[DFT (r2SCAN)] cubic Cr3W [Fm-3m, No. 225]: logarithmic derivative of the magnetic moment with respect to volume = 2.39, K = 171 GPa
[DFT (r2SCAN)] orthorhombic MnYB4 [Pbam, No. 55]: logarithmic derivative of the magnetic moment with respect to volume = 2.49, K = 185 GPa
[DFT (r2SCAN)] monoclinic SnZn2Ni8 [C2/m, No. 12]: logarithmic derivative of the magnetic moment with respect to volume = 4.72, K = 182 GPa
[r2SCAN+rVV10] rhombohedral Ti4ZrTe8 [R-3m, No. 166]: logarithmic derivative of the magnetic moment with respect to volume = 1.97, K = 48.1 GPa
[DFT (r2SCAN)] orthorhombic RuMnSc [Imma, No. 74]: logarithmic derivative of the magnetic moment with respect to volume = 1.02, K = 131 GPa
[DFT (r2SCAN)] tetragonal Zn2Ir4FeHf [P4/mmm, No. 123]: logarithmic derivative of the magnetic moment with respect to volume = 0.39, K = 238 GPa
[DFT (r2SCAN)] tetragonal CoMo2Ti3 [P4/mmm, No. 123]: logarithmic derivative of the magnetic moment with respect to volume = 3.33, K = 170 GPa
[DFT (r2SCAN)] Zr2NiZn [P4/mmm]: logarithmic derivative of the magnetic moment with respect to volume = 3.17, K = 121 GPa